First-principles data

K5AuO2Te (P4/mmm) by r2SCAN+rVV10 => phonon entropy at 50 K 55.8 J/(mol K), phonon entropy at 100 K 144.0 J/(mol K), phonon entropy at 200 K 267.3 J/(mol K), phonon entropy at 298 K 348.3 J/(mol K), phonon entropy at 600 K 499.5 J/(mol K), phonon entropy at 1000 K 612.0 J/(mol K)
lanthanum cobalt manganese oxide (La4Co3MnO12) (P-1, No. 2) by r2SCAN+U => phonon entropy at 50 K 28 J/(mol K), phonon entropy at 100 K 106 J/(mol K), phonon entropy at 200 K 282 J/(mol K), phonon entropy at 298 K 430 J/(mol K), phonon entropy at 600 K 740 J/(mol K), phonon entropy at 1000 K 986 J/(mol K)
palladium sulfide (PdS2) (C2/m, No. 12) by r2SCAN+rVV10 => phonon entropy at 50 K 9.3 J/(mol K), phonon entropy at 100 K 26.7 J/(mol K), phonon entropy at 200 K 59.7 J/(mol K), phonon entropy at 298 K 84.9 J/(mol K), phonon entropy at 600 K 133.8 J/(mol K), phonon entropy at 1000 K 171.3 J/(mol K) [lab value: PdS2 (Pbca): standard entropy = 19 cal/(mol K) (298 K)]
lithium manganese vanadium oxide (LiMnVO4) (Cmcm, No. 63) by r2SCAN+U => phonon entropy at 50 K 5.6 J/(mol K), phonon entropy at 100 K 28.0 J/(mol K), phonon entropy at 200 K 82.6 J/(mol K), phonon entropy at 298 K 129.5 J/(mol K), phonon entropy at 600 K 232.4 J/(mol K), phonon entropy at 1000 K 316.4 J/(mol K)
titanium ruthenium antimonide (Ti2Ru3Sb2) (R3m, No. 160) by r²SCAN => phonon entropy at 50 K 11.9 J/(mol K), phonon entropy at 100 K 55.3 J/(mol K), phonon entropy at 200 K 142.1 J/(mol K), phonon entropy at 298 K 203.7 J/(mol K), phonon entropy at 600 K 321.3 J/(mol K), phonon entropy at 1000 K 409.5 J/(mol K)
barium cobalt niobium oxide (Ba2CoNbO6) (I4/mmm, No. 139) by r2SCAN+U => phonon entropy at 50 K 16 J/(mol K), phonon entropy at 100 K 61 J/(mol K), phonon entropy at 200 K 154 J/(mol K), phonon entropy at 298 K 230 J/(mol K), phonon entropy at 600 K 386 J/(mol K), phonon entropy at 1000 K 509 J/(mol K)
spinel Zr3N4 by r²SCAN => phonon entropy at 50 K 7.0 J/(mol K), phonon entropy at 100 K 29.4 J/(mol K), phonon entropy at 200 K 82.6 J/(mol K), phonon entropy at 298 K 130.9 J/(mol K), phonon entropy at 600 K 235.2 J/(mol K), phonon entropy at 1000 K 320.6 J/(mol K)
Ca2TiO4 (Fddd) by r²SCAN => phonon entropy at 50 K 7.0 J/(mol K), phonon entropy at 100 K 31.5 J/(mol K), phonon entropy at 200 K 91.0 J/(mol K), phonon entropy at 298 K 140.0 J/(mol K), phonon entropy at 600 K 245.7 J/(mol K), phonon entropy at 1000 K 330.4 J/(mol K)